Calculated properties

Compound & Space group & Functional & Result \\
\hline
tetragonal Sc$_{4}$Al$_{2}$N (scandium aluminum nitride) & I4/mmm & r²SCAN+rVV10 & volume of the conventional unit cell 273.4 Å³; number of atoms in the cell 14 \\
tetragonal Y$_{5}$ScAl$_{4}$ intermetallic & P4/mmm & r²SCAN & volume of the conventional unit cell 246.9 Å³; number of formula units Z 1 \\
α-Si$_{3}$N$_{4}$ & - & GFN1-xTB (tight binding) & volume of the conventional unit cell 320.1 Å³; number of formula units Z 4 \\
Na2ZnSnS4 & I-42m & PBEsol+D3(BJ) & volume of the conventional unit cell (Z = 2) 379.6 Å³ \\